Calculated properties

r²SCAN+rVV10 predicts that amorphous Ge8Se72Te20 (remark: a learned potential made the glass; its conductivities tend to be high) has a minimum thermal conductivity at 300 K (Cahill-Pohl model) of 0.23 W m-1 K-1, a high-temperature k_min from the Cahill model of 0.24 W m-1 K-1, a longitudinal speed of sound of 2.08 km/s and a transverse sound velocity v_t of 1.09 km/s.

r²SCAN+rVV10 gives glassy 63.9ZrO2-19La2O3-17Y2O3 (mol%) (remark: a learned potential made the glass) a minimum thermal conductivity at 300 K (Cahill-Pohl model) of 0.92 W m-1 K-1, a high-temperature k_min from the Cahill model of 1.0 W m-1 K-1, a longitudinal speed of sound of 5.39 km/s and a transverse sound velocity v_t of 2.76 km/s.

r²SCAN+rVV10 gives glassy Ge44Se44Te12 (remark: a learned potential made the glass; its conductivities tend to be high) a minimum thermal conductivity at 300 K (Cahill-Pohl model) of 0.32 W m-1 K-1, a high-temperature k_min from the Cahill model of 0.32 W m-1 K-1, a longitudinal speed of sound of 2.58 km/s and a transverse sound velocity v_t of 1.41 km/s.

r²SCAN+rVV10 predicts that amorphous Si58Al42 oxynitride with 47% N (remark: a learned potential made the glass) has a minimum thermal conductivity at 300 K (Cahill-Pohl model) of 1.5 W m-1 K-1, a high-temperature k_min from the Cahill model of 2.0 W m-1 K-1, a longitudinal speed of sound of 8.67 km/s and a transverse sound velocity v_t of 4.88 km/s.

r²SCAN+rVV10 gives amorphous Si63Ge25Zr12 oxide (remark: a learned potential made the glass; the cells have voids) a minimum thermal conductivity at 300 K (Cahill-Pohl model) of 0.90 W m-1 K-1, a high-temperature k_min from the Cahill model of 1.0 W m-1 K-1, a longitudinal speed of sound of 5.07 km/s and a transverse sound velocity v_t of 2.95 km/s.

r²SCAN+rVV10 predicts that glassy 64ZrO2-36HfO2 (mol%) (remark: a learned potential made the glass) has a minimum thermal conductivity at 300 K (Cahill-Pohl model) of 1.0 W m-1 K-1, a high-temperature k_min from the Cahill model of 1.1 W m-1 K-1, a longitudinal speed of sound of 5.40 km/s and a transverse sound velocity v_t of 2.78 km/s.

r²SCAN+rVV10 predicts that glassy As29Ge15S46Te10 (remark: a learned potential made the glass; its conductivities tend to be high) has a minimum thermal conductivity at 300 K (Cahill-Pohl model) of 0.33 W m-1 K-1, a high-temperature k_min from the Cahill model of 0.33 W m-1 K-1, a longitudinal speed of sound of 2.62 km/s and a transverse sound velocity v_t of 1.46 km/s.

r²SCAN+rVV10 predicts that glassy 43.8SnO2-18.3In2O3-27.2SiO2-10.7HfO2 (mol%) (remark: a learned potential made the glass) has a minimum thermal conductivity at 300 K (Cahill-Pohl model) of 0.94 W m-1 K-1, a high-temperature k_min from the Cahill model of 1.1 W m-1 K-1, a longitudinal speed of sound of 5.08 km/s and a transverse sound velocity v_t of 2.66 km/s.

r²SCAN+rVV10 predicts that amorphous As16Se84 (remark: a learned potential made the glass; its conductivities tend to be high) has a minimum thermal conductivity at 300 K (Cahill-Pohl model) of 0.24 W m-1 K-1, a high-temperature k_min from the Cahill model of 0.25 W m-1 K-1, a longitudinal speed of sound of 2.09 km/s and a transverse sound velocity v_t of 1.10 km/s.

r²SCAN+rVV10 gives glassy Sb23Te39Se38 (remark: a learned potential made the glass; its conductivities tend to be high) a minimum thermal conductivity at 300 K (Cahill-Pohl model) of 0.24 W m-1 K-1, a high-temperature k_min from the Cahill model of 0.24 W m-1 K-1, a longitudinal speed of sound of 2.16 km/s and a transverse sound velocity v_t of 1.12 km/s.

r²SCAN+rVV10 predicts that glassy 76.5SiO2-19.1Al2O3-4.3B2O3 (mol%) (remark: a learned potential made the glass) has a minimum thermal conductivity at 300 K (Cahill-Pohl model) of 1.1 W m-1 K-1, a high-temperature k_min from the Cahill model of 1.2 W m-1 K-1, a longitudinal speed of sound of 5.92 km/s and a transverse sound velocity v_t of 3.54 km/s.

r²SCAN+rVV10 gives glassy Si93O7 (2.376 g/cc) (remark: a learned potential made the glass) a minimum thermal conductivity at 300 K (Cahill-Pohl model) of 1.1 W m-1 K-1, a high-temperature k_min from the Cahill model of 1.3 W m-1 K-1, a longitudinal speed of sound of 7.62 km/s and a transverse sound velocity v_t of 4.39 km/s.

r²SCAN+rVV10 predicts that amorphous Hf75Mg25 oxide (remark: a learned potential made the glass) has a minimum thermal conductivity at 300 K (Cahill-Pohl model) of 0.95 W m-1 K-1, a high-temperature k_min from the Cahill model of 1.1 W m-1 K-1, a longitudinal speed of sound of 4.91 km/s and a transverse sound velocity v_t of 2.56 km/s.

r²SCAN+rVV10 gives glassy C53Si31O10H6 (2.655 g/cc) (remark: a learned potential made the glass) a minimum thermal conductivity at 300 K (Cahill-Pohl model) of 1.6 W m-1 K-1, a high-temperature k_min from the Cahill model of 2.5 W m-1 K-1, a longitudinal speed of sound of 9.85 km/s and a transverse sound velocity v_t of 5.74 km/s.

r²SCAN+rVV10 predicts that glassy 63SiO2-19ZnO-18TiO2 (mol%) (remark: a learned potential made the glass) has a minimum thermal conductivity at 300 K (Cahill-Pohl model) of 0.96 W m-1 K-1, a high-temperature k_min from the Cahill model of 1.1 W m-1 K-1, a longitudinal speed of sound of 5.16 km/s and a transverse sound velocity v_t of 2.99 km/s.

r²SCAN+rVV10 gives glassy Ga15Ge25Se60 (remark: a learned potential made the glass; its conductivities tend to be high) a minimum thermal conductivity at 300 K (Cahill-Pohl model) of 0.34 W m-1 K-1, a high-temperature k_min from the Cahill model of 0.35 W m-1 K-1, a longitudinal speed of sound of 2.73 km/s and a transverse sound velocity v_t of 1.50 km/s.